We ran r2SCAN+rVV10 on BiNpBr6 (space group C2/m, No. 12) and found that its energy separation between the spin-up and spin-down valence band maxima is 1.66 eV and its energy of the other spin channel's band edge above the conduction band minimum is 0.21 eV.
When a Vac_Ag center in Ag2SnTeS2 (space group Imm2, No. 44) is calculated with HSE06 hybrid DFT, the (0/-1) defect level above the top of the valence band is 0.04 eV and the (0/-1) defect level below the bottom of the conduction band is 0.90 eV.
When La3H3I2ClBr3 (space group Cm, No. 8) is calculated with HISS+SOC, the calculated E_gap is 4.83 eV.
We ran HSE06 hybrid DFT on Ba2TaO5 (space group Pnma, No. 62) and found that its calculated E_gap is 2.25 eV.
We ran r2SCAN+rVV10 shifted to the HSE06 gap on CsHoZnTe3 (space group Cmcm, No. 63) and found that its index of refraction for a-polarized light (589 nm) is 2.93, its nb(589 nm) is 2.62 and its refractive index at 589 nm for light polarized along c is 2.86.
When rhombohedral antimony is calculated with r2SCAN+rVV10, the net magnetization is 0.00 μB per atom.
When CaY2BiO6 (space group R3, No. 146) is calculated with r2SCAN shifted to the HSE06 gap, the calculated E_onset − Eg is 0.05 eV, the E_onset (direct absorption, α = 10/μm) is 1.34 eV, the direct-transition absorption coefficient α(589 nm) is 0.00 per μm and the limiting efficiency of a 0.5-micrometre-thick solar cell based on the direct absorption spectrum is 8.2 %.
We ran r2SCAN+rVV10 on ordered Ba0.25Ca0.75S (space group P4/mmm, No. 123) and found that its formation energy from the elements is -2.38 eV/atom.
We ran r2SCAN meta-GGA on Y2Ga3Sn (space group Pmm2) and found that its first-neighbor distance r(Ga–Ga) is 2.39 angstrom, its nearest-neighbour Ga–Sn distance is 2.57 angstrom and its nearest-neighbour Y–Ga distance is 3.11 angstrom.
When MgH2 (space group Pnma) is calculated with r2SCAN meta-GGA, the lowest q = 0 optical phonon frequency ν_opt (minus sign if imaginary) is 130.1 1/cm.
We ran PBEsol+DMFT on PdAu2F5 (space group C2/m, No. 12) (+2% strain along [100], no Poisson relaxation) and found that its calculated E_gap is 0.00 eV.
When the N_S–Mo_W complex in tungstenite (tungsten disulfide) (space group P63/mmc, No. 194) is calculated with HSE06 hybrid DFT, the (0/-1) defect level above the top of the valence band is 0.23 eV and the (0/-1) defect level below the bottom of the conduction band is 1.28 eV.
When Hg vacancy in HgCd2Te3 (space group Cmc21) (in the growth that favours it most) is calculated with r2SCAN+rVV10 with HSE06 band edges, the E_f(q = +3, EF = E_VBM) is 2.10 eV, the E_f(q = +2, EF = E_VBM) is 1.77 eV, the E_f(q = +1, EF = E_VBM) is 2.50 eV, the E_f(q = 0, EF = E_VBM) is 1.73 eV, the E_f(q = -1, EF = E_VBM) is 1.93 eV and the E_f(q = -2, EF = E_VBM) is 2.16 eV.
We ran DFT-LDA on LiBaN (space group P42/mmc, No. 131) and found that its calculated E_gap is 0.00 eV.
We ran HSE06 hybrid DFT on BaCuScSe3 (space group P21/m, No. 11) and found that its calculated smallest valence-to-conduction band separation at the same k-point is 1.24 eV and its calculated band gap in the presence of spin-orbit coupling is 1.22 eV.
In experiments on unstrained PtGe2 (Pnnm), the band gap is 0 eV (metallic, no gap). We ran HSE12s+SOC on platinum digermanide (space group Fm-3m, No. 225) (in the unit cell of PtSn2) and found that its calculated E_gap is 0.00 eV.
When ScCoIr2Ga4 (space group R-3m, No. 166) is calculated with r2SCAN meta-GGA, the average Bader volume per Sc atom is 11.2 Å^3, the average Bader volume per Co atom is 11.5 Å^3, the average Bader volume per Ir atom is 22.1 Å^3 and the average Bader volume per Ga atom is 13.1 Å^3.
We ran DFT-LDA on NaAlPH (space group P63mc, No. 186) and found that its calculated E_gap is 2.04 eV.
When a Pd_Ir center in Hf2IrAl3 (space group P63/mmc, No. 194) (sublattice concentration 1/6) is calculated with GAM, the density of states N(E) averaged over approximately EF ± 0.4 eV is 0.795 states/eV per atom.
We ran GFN1-xTB (tight binding) on skippenite (Bi2Se2Te) (space group R-3m) (+1.5% biaxial strain in the (0001) plane) and found that its lowest q = 0 optical phonon frequency ν_opt (minus sign if imaginary) is 50.69 1/cm.
We ran r2SCAN meta-GGA on Zr3ZnN(130) surface (space group Cmcm, No. 63) and found that its surface energy per unit area is 1.80 J m⁻².
When Y2FeSbO7 (space group Imma, No. 74) (300 K) is calculated with r2SCAN+U, the κL ∥ a (within one 100 nm grain) is 2.2 W m-1 K-1, the lattice thermal conductivity along the b axis within a single 100 nm grain is 2.2 W m-1 K-1 and the single-grain lattice thermal conductivity κl (c axis, 100 nm grain) is 1.9 W m-1 K-1.
When MgPSeS2 (space group C2/m, No. 12) is calculated with r2SCAN+rVV10, the energy above the convex hull is 5 meV per atom, the cohesive energy Ec is 3.69 eV/atom and the calculated density is 2.98 g/cm³.
We ran r2SCAN meta-GGA on Ti3Zn (space group Pm-3n, No. 223) and found that its maximum spin moment within an atomic sphere is 0.37 Bohr magnetons.
When Ag4Ni3Sb2O10 (space group C2/m, No. 12) is calculated with r2SCAN+U, the formation energy from the elements is -1.13 eV/atom.
We ran MACE-MPA-0 (machine-learned potential) on SnAs3 (space group Pmm2, No. 25) (remark: doubtful: it relaxed to a cell whose proportions differ from the given one's by over 8%; without LO-TO splitting) and found that its maximum zone-center phonon frequency (no LO-TO splitting) is 207 1/cm.
When ordered CdSe0.5S0.5 (space group P3m1, No. 156) is calculated with HSE06 with spin–orbit coupling, the thermoelectric power of the undoped crystal parallel to the a axis at 900 K is -584 μV K⁻¹ and the intrinsic Seebeck coefficient along the c axis at 900 K is -874 μV K⁻¹.
We ran r2SCAN with spin–orbit coupling on hole carriers in bowieite (rhodium(III) sulfide) (remark: The undoped crystal's own electrons and holes change the coefficient by 10 μV/K or more up to 10¹⁹ per cm³ at 600 K and up to 10²⁰ at 900 K, and the second set's often at heavier doping and lower temperature too. Those values hang on the gap, and on giving electrons and holes the same relaxation time. r2SCAN usually makes a gap too narrow) and found that its S (300 K, doping 1e+18 cm⁻³) is 466 μV K⁻¹, its S (300 K, doping 1e+19 cm⁻³) is 272 μV K⁻¹, its S (300 K, doping 1e+20 cm⁻³) is 110 μV K⁻¹ and its S (300 K, doping 1e+21 cm⁻³) is 73 μV K⁻¹.
When Si32.2Zn1.7O66.1 glass is calculated with r2SCAN+rVV10 (remark: a learned potential made the glass), the mass density (ρ) is 2.314 g/cm³, the modulus of elasticity is 62.776 GPa, the avg. CN of cations is 3.961, the mean bond length is 1.629 angstrom and the ΔEf is -2.907 eV/atom.
When TaW3 (space group Fm-3m) is calculated with r2SCAN meta-GGA, the calculated E_gap is 0.00 eV.
When Mo3Pd25In4 (space group Pm-3m, No. 221) is calculated with r2SCAN meta-GGA, the volume per atom is 15.4 A^3/atom.
When a neutral Ge_Se center (site 1 of 4) in KLaGeSe4 (space group P21, No. 4) (28 atoms per supercell) is calculated with r2SCAN meta-GGA, the total spin moment ms of the cell is 2 Bohr magnetons and the largest local spin magnetic moment μ_spin is 0.564 Bohr magnetons.